Calculated properties

crystal	symmetry	functional	result
rhombohedral Bi2Te3	R-3m	rVV10	volume of the conventional unit cell (hexagonal axes) 542.0 Å³; number of formula units Z 3
Cu3Si	P63/mmc	MS-B86bl	volume of the conventional unit cell 92.93 Å³; number of atoms in the cell 8
NaMnO2	P2_1/c	PBE	volume of the conventional unit cell (Z = 4) 187.2 Å³
La2PdAl6	P-3m1	PET-MAD-S 1.6 (machine-learned potential)	volume of the conventional unit cell 187.5 Å³; number of formula units Z 1; volume per atom 20.83 Å³
Ge7SiO16	Cmmm	HSE06	volume of the conventional unit cell 435.8 Å³; number of atoms in the cell 48
Cs3Mg2Cl7	I4/mmm	r2SCAN+rVV10	volume of the conventional unit cell 683.0 Å³; number of atoms in the cell 24; volume per atom 28.46 Å³
MgHf2O5	Cmcm	r2SCAN	volume of the conventional unit cell (32 atoms) 418.8 Å³
Al7W12TcO48	P1	r2SCAN	volume of the conventional unit cell (68 atoms) 1061 Å³
BaSrO2	P-6m2	PBEsol	volume of the conventional unit cell 72.86 Å³; number of formula units Z 1
Y5Si2O12	C2/m	HSE06	volume of the conventional unit cell 459.3 Å³; number of formula units Z 2
Y2PdRh	P4/mmm	rev-vdW-DF2	volume of the conventional unit cell 81.79 Å³; number of atoms in the cell 4
LiSr3BiO6	C2/c	r2SCAN	volume of the conventional unit cell (44 atoms) 653.0 Å³
Li3Er2BiS6	C2/m	r2SCAN	volume of the conventional unit cell (24 atoms) 491.5 Å³
Zr2VIn3	R-3m	r2SCAN	volume of the conventional unit cell (hexagonal axes) 378.5 Å³; number of atoms in the cell 18; volume per atom 21.03 Å³
Ca2PI	R-3m	PBEsol	volume of the conventional unit cell (hexagonal axes, Z = 3) 342.4 Å³
Cr4In	I4/m	r2SCAN	volume of the conventional unit cell 130.4 Å³; number of formula units Z 2